First-principles data

Formula	Space group	Case	Functional	Remark	Result	experiment
Mg2CdZnSeS3	Cm	-	vdW-DF-C09	doubtful	directionally averaged hole effective mass (harmonic mean) 0.547 mₑ	-
rhombohedral Al3Ga4P6As	R3m, #160	biaxially strained by -1% in the (10-10) plane	GGA-PBEsol	-	directionally averaged hole effective mass (harmonic mean) 0.320 mₑ; energy difference ΔE with respect to the unstrained lattice 2.340 meV atom⁻¹; average in-plane stress (σxx + σyy)/2 (tensile > 0) -1.749 GPa	-
orthorhombic cesium gold antimonide Cs2AuSb	Cmcm, #63	-	r²SCAN+D3(BJ)	-	directionally averaged hole effective mass (harmonic mean) 1.222 mₑ	-
SnS2O8	C2/m	at 3 GPa	LDA	doubtful	directionally averaged hole effective mass (harmonic mean) 4.767 mₑ	-
cubic cesium tin hydride Cs2SnH6	Fm-3m, #225	-	r²SCAN+SOC	-	directionally averaged hole effective mass (harmonic mean) 1.468 mₑ	-
monoclinic yttrium indium nitride Y5InN6	P2/m, #10	-	GGA-PBEsol	-	directionally averaged hole effective mass (harmonic mean) 0.395 mₑ; polycrystalline shear modulus in the Voigt-Reuss-Hill approximation 110.1 GPa; Young's modulus (Voigt–Reuss–Hill average) 271.6 GPa; highest zone-center phonon frequency of the computed cell 565.3 1/cm; Poisson's ratio (Voigt–Reuss–Hill average) 0.234; longitudinal wave speed cL in a polycrystal 7.069 km/s	-
tetragonal potassium gold oxide KAuO	I4/mmm, #139	-	GGA-PBEsol	-	directionally averaged hole effective mass (harmonic mean) 3.392 mₑ; polycrystalline shear modulus in the Voigt-Reuss-Hill approximation 15.21 GPa; Young's modulus (Voigt–Reuss–Hill average) 39.61 GPa; elastic stiffness constant C11 64.94 GPa; elastic stiffness constant C12 28.58 GPa	-
Rb2P3N3	Fmmm	-	GGA-PBEsol	doubtful: the gap is so narrow that the bands may be inverted	directionally averaged hole effective mass (harmonic mean) 0.353 mₑ	-
orthorhombic SnSe	Pnma, #62	under +1.2% shear between [100] and [010]	LDA	-	directionally averaged hole effective mass (harmonic mean) 0.211 mₑ; energy difference ΔE with respect to the unstrained lattice 0.159 meV atom⁻¹; shearing stress 0.160 GPa	unstrained SnSe (orthorhombic, distorted NaCl, Pnma): hole mass 0.15 m_e
cubic LiZrRhSn intermetallic	F-43m, #216	-	LDA	-	directionally averaged hole effective mass (harmonic mean) 0.952 mₑ	-
CsBi4Te6	C2/m	-1% biaxial strain in the (100) plane	r²SCAN	-	directionally averaged hole effective mass (harmonic mean) 0.152 mₑ; energy difference ΔE with respect to the unstrained lattice 1.597 meV atom⁻¹; average in-plane stress (σxx + σyy)/2 (tensile > 0) -0.672 GPa	-
trigonal KGeO6I	P312, #149	-	optB88-vdW	doubtful	directionally averaged hole effective mass (harmonic mean) 5.657 mₑ	-
monoclinic Zn2Ba2PAsO	Cm, #8	-	HSE	doubtful	directionally averaged hole effective mass (harmonic mean) 0.402 mₑ	-
monoclinic PdKRbBrCl3	Pm, #6	-	vdW-DF2	doubtful	directionally averaged hole effective mass (harmonic mean) 3.644 mₑ	-
cubic K3PS4	I-43m, #217	-	r²SCAN	-	directionally averaged hole effective mass (harmonic mean) 1.403 mₑ	-
LiZn2ScSe4	I-42m	-	vdW-DF2	-	directionally averaged hole effective mass (harmonic mean) 1.154 mₑ	-
monoclinic potassium lithium manganese oxide KLiMnO2	C2/m, #12	magnetic ordering: ferromagnetic	r²SCAN	doubtful	directionally averaged hole effective mass (harmonic mean) 2.016 mₑ	-
Mg2SnS4	I-42m	-	GLLB-SC	-	directionally averaged hole effective mass (harmonic mean) 0.888 mₑ	-
tetragonal cesium zinc tin telluride Cs2ZnSnTe4	I-42m, #121	-	OFR2	-	directionally averaged hole effective mass (harmonic mean) 0.591 mₑ	-
monoclinic Mg2CdS2O	Cm, #8	-	r²SCAN+D3(BJ)	-	directionally averaged hole effective mass (harmonic mean) 0.565 mₑ	-
tetragonal Zn2SeO	P-4m2, #115	-	HISS	doubtful	directionally averaged hole effective mass (harmonic mean) 0.575 mₑ	-
rhombohedral ZnMg3Si2O8	R-3m, #166	-	v2-sregTM	doubtful	directionally averaged hole effective mass (harmonic mean) 1.400 mₑ	-
tetragonal ordered Ba0.25Ca0.75O	P4/mmm, #123	-	r²SCAN	-	directionally averaged hole effective mass (harmonic mean) 0.759 mₑ	-
monoclinic barium strontium magnesium arsenide BaSrMg4As4	C2/m, #12	-	GGA-PBEsol	-	directionally averaged hole effective mass (harmonic mean) 0.249 mₑ; polycrystalline shear modulus in the Voigt-Reuss-Hill approximation 35.86 GPa; Young's modulus (Voigt–Reuss–Hill average) 86.81 GPa; highest zone-center phonon frequency of the computed cell 304.2 1/cm; excess enthalpy over a mechanical mixture of P-3m1 BaMg2As2 and P-3m1 SrMg2As2 4.779 meV atom⁻¹; Poisson's ratio (Voigt–Reuss–Hill average) 0.210	-
monoclinic ZnHgMg2Se3S	Cm, #8	external pressure of 1.5 GPa	r²SCAN	-	directionally averaged hole effective mass (harmonic mean) 0.388 mₑ	-
monoclinic Ir2SbAsS2	P21, #4	-	LDA	-	directionally averaged hole effective mass (harmonic mean) 0.483 mₑ	-
cubic aluminum niobium oxide AlNbO4	F-43m, #216	-	HSE	doubtful	directionally averaged hole effective mass (harmonic mean) 2.170 mₑ	-
monoclinic cesium aluminum selenide CsAlSe3	Cc, #9	-	AM05	-	directionally averaged hole effective mass (harmonic mean) 1.531 mₑ	-
tetragonal lead zinc selenide PbZn4Se5	I-4m2, #119	-	MS0	-	directionally averaged hole effective mass (harmonic mean) 0.299 mₑ	-
rhombohedral rubidium gold iodide Rb2AuI	R-3m, #166	-	TPSS	doubtful	directionally averaged hole effective mass (harmonic mean) 4.366 mₑ	-
trigonal InRaO6I	P312, #149	-	MGGAC	doubtful	directionally averaged hole effective mass (harmonic mean) 2.974 mₑ	-
monoclinic BiAs3Se6	P21/m, #11	-	r²SCAN	-	directionally averaged hole effective mass (harmonic mean) 0.623 mₑ	-